Calculated properties

Q: What does PBEsol+SOC give for Pb4Rh3Co3Ba2 (space group P6/mmm) (superlattice, 1/1 stacking)?
A: The largest magnitude of the atomic orbital moment μL is 0.059 Bohr magnetons.